Computed values

At the PET-OMAD-S (machine-learned potential) level, wurtzite InN [P63mc] shows a volume of the conventional unit cell (Z = 2) of 62.12 Å³ and a volume per atom of 15.53 Å³.

At the r2SCAN level, monoclinic CuNb₅B₃ [Pm, No. 6] shows a volume of the conventional unit cell (Z = 8) of 933.1 Å³.

At the SevenNet-0 (machine-learned potential) level, tetragonal Sn₂SiGeO₈ [I4̄m2, No. 119] shows a volume of the conventional unit cell of 276.2 Å³ and a number of formula units Z of 2.

According to RPBE, orthorhombic Hf₂SrBaO₆ [Amm2, No. 38] (remark: doubtful) has a volume of the conventional unit cell (20 atoms) of 297.4 Å³.

According to PET-OMat-S (machine-learned potential), tetragonal AlCu₄Mg₃ [I4/mmm, No. 139] has a volume of the conventional unit cell (16 atoms) of 236.9 Å³.

According to LDA, orthorhombic GaAgSr₂ [Amm2, No. 38] has a volume of the conventional unit cell (8 atoms) of 230.5 Å³.

At the PBEsol level, hexagonal Cr₂CAs [P6₃/mmc, No. 194] shows a volume of the conventional unit cell of 87.20 Å³ and a number of atoms in the cell of 8.

At the r2SCAN level, Sc3PtAu2 [P4/mmm] shows a volume of the conventional unit cell of 112.9 Å³ and a number of atoms in the cell of 6.

According to rVV10, C2HgN2Se2 [P21/c] has a volume of the conventional unit cell of 301.4 Å³ and a number of atoms in the cell of 14.

According to MACE-MPA-0 (machine-learned potential), rhombohedral LaMg₂SbO₆ [R3̄, No. 148] has a volume of the conventional unit cell (hexagonal axes) of 397.0 Å³ and a number of formula units Z of 3.

At the LDA level, monoclinic Y₂Sc₃N₅ [C2/m, No. 12] shows a volume of the conventional unit cell (20 atoms) of 242.6 Å³.

According to r2SCAN, cuspidine-type Ga₂Gd₄O₉ has a volume of the conventional unit cell of 868.8 Å³ and a number of atoms in the cell of 60.

At the PBEsol level, Ga2PAs [Pmn21] shows a volume of the conventional unit cell of 170.5 Å³ and a number of formula units Z of 2.

According to r2SCAN, tetragonal NiRb₂H₄ [I4/mmm, No. 139] has a volume of the conventional unit cell (Z = 2) of 277.6 Å³ and a volume per atom of 19.83 Å³.

According to MACE-MPA-0 (machine-learned potential), tetragonal MnO₂ [I4/m, No. 87] (remark: not the ground state) has a volume of the conventional unit cell (24 atoms) of 289.7 Å³.

According to r2SCAN, orthorhombic Mg₂BO₃F [Pnma, No. 62] has a volume of the conventional unit cell (28 atoms) of 271.3 Å³ and a volume per atom of 9.690 Å³.

At the BLYP+U level, monoclinic Al₂Cu₂Se₃Te [C2, No. 5] shows a volume of the conventional unit cell of 406.3 Å³ and a number of formula units Z of 2.

According to r²SCAN+rVV10, orthorhombic InZn₂PTe₂ [Imm2, No. 44] has a volume of the conventional unit cell of 325.8 Å³ and a number of formula units Z of 2.

According to SevenNet-l3i5 (machine-learned potential), rhombohedral GaVF₆ [R3̄, No. 148] has a volume of the conventional unit cell (hexagonal axes, 24 atoms) of 311.6 Å³.

According to r2SCAN, Tb4Zr2N5 [C2/m] has a volume of the conventional unit cell of 334.4 Å³ and a number of formula units Z of 2.

According to MACE-MPA-0 (machine-learned potential), WGeSi [Cm] has a volume of the conventional unit cell (Z = 8) of 345.6 Å³.

According to r2SCAN, MnP-type SnPd has a volume of the conventional unit cell (8 atoms) of 155.6 Å³.

According to PBE, hexagonal Ga₂Ca [P6/mmm, No. 191] has a volume of the conventional unit cell (Z = 1) of 68.32 Å³ and a volume per atom of 22.77 Å³.

At the SevenNet-0 (machine-learned potential) level, Sb2O5 [P21/c] shows a volume of the conventional unit cell of 166.3 Å³ and a number of formula units Z of 2.